compound & symmetry & system & theory & remark & substitution energy [eV] \\
\hline
Sc$_2$S & P6$_3$mc, no. 186 & $\mathrm{N_{S}}$ defect, site fraction 1/8 & r2SCAN & - & 0.33 \\
MnCo2Al & P4/mmm & Si substituting for Al, 1 in 8 & PBEsol & - & -0.57 \\
γ-Ba$_4$Ta$_2$O$_9$ & P6$_3$/m, no. 176 & $\mathrm{S_{O}}$ defect (5-fold site), site fraction 1/18 & PBEsol & - & 2.99 \\
BaLa$_2$ZnS$_5$ & I4/mcm, no. 140 & $\mathrm{Hf_{La}}$ defect, site fraction 1/8 & PBEsol & - & 2.83 \\
In5AlN4As2 & P3m1 & Pb substituting for In (site 1 of 5), 1 in 15 & MS0 & doubtful: it includes the strain energy of another functional's geometry & 0.79 \\
MgY$_2$Sn$_9$ & P4/mmm, no. 123 & $\mathrm{Hf_{Y}}$ defect, site fraction 1/4 & LAK & doubtful: it includes the strain energy of another functional's geometry & 2.12 \\
Ti$_4$NiGaN$_2$ & P-6m2, no. 187 & $\mathrm{Cd_{Ga}}$ defect, site fraction 1/4 & HSE06 & - & 1.49 \\
K$_2$ScTlI$_6$ & R3, no. 146 & $\mathrm{Se_{I}}$ defect (site 2 of 2), site fraction 1/24 & r2SCAN & - & 1.74 \\
ordered Y$_3$Sc$_{0.5}$Ga$_{0.5}$N$_4$ & R-3m, no. 166 & $\mathrm{Si_{N}}$ defect (site 2 of 4), site fraction 1/24 & PET-OMat-S (machine-learned potential) & - & 5.81 \\
Ga$_7$Te$_{10}$ & R32, no. 155 & $\mathrm{Hg_{Ga}}$ defect (site 1 of 3), site fraction 1/14 & SevenNet-l3i5 (machine-learned potential) & - & 0.46 \\
SrCuBi & P-6m2, no. 187 & $\mathrm{Sn_{Bi}}$ defect, site fraction 1/8 & optB88-vdW & doubtful: it includes the strain energy of another functional's geometry & 0.21 \\
V$_5$RuGa$_2$ & P-4m2, no. 115 & $\mathrm{Fe_{V}}$ defect (site 1 of 2), site fraction 1/20 & vdW-DF2 & - & 0.22 \\
γ2-Mn5Al8 & R3m & W substituting for Mn (next to 7 Al and 5 Mn), 1 in 10 & PBEsol & - & 0.66 \\
TiSn$_2$PtS$_8$ & P-3m1, no. 164 & $\mathrm{In_{Sn}}$ defect, site fraction 1/6 & rev-vdW-DF2 & - & 0.47 \\
YbPt$_2$ & Fd-3m, no. 227 & $\mathrm{Cu_{Pt}}$ defect, site fraction 1/16 & r2SCAN & - & 0.87 \\
Y$_2$IrNi$_3$ & R-3m, no. 166 & $\mathrm{Co_{Ir}}$ defect, site fraction 1/4 & MS-PBEl & doubtful: it includes the strain energy of another functional's geometry & 1.42 \\
chalcopyrite AgInSe$_2$ & I-42d, no. 122 & $\mathrm{Si_{In}}$ defect, site fraction 1/10 & BEEF-vdW & doubtful & 1.26 \\
BaSbAs$_2$ & C2/m, no. 12 & $\mathrm{Bi_{Sb}}$ defect, site fraction 1/8 & HSE06 & - & 0.28 \\
Ti3AlC & R-3m & Cd substituting for Al, 1 in 7 & PBEsol & - & 0.51 \\
Sc$_4$PtAu$_2$Zn & R-3m, no. 166 & $\mathrm{Ni_{Pt}}$ defect, site fraction 1/4 & SevenNet-0 (machine-learned potential) & - & 1.68 \\
hexagonal InGaO3 & P63/mmc & Ni substituting for Ga, 1 in 8 & BEEF-vdW & - & 3.63 \\
tetragonal zircon BiVO4 & I41/amd & Y substituting for Bi, 1 in 6 & LDA & doubtful: it includes the strain energy of another functional's geometry & -7.17 \\
Rb$_2$AcLaSe$_4$ & P2/m, no. 10 & $\mathrm{Ba_{La}}$ defect, site fraction 1/4 & PBEsol & - & 2.08 \\
LiScHf$_2$O$_6$ & R3, no. 146 & $\mathrm{Cd_{Li}}$ defect, site fraction 1/4 & PBEsol & - & 4.38 \\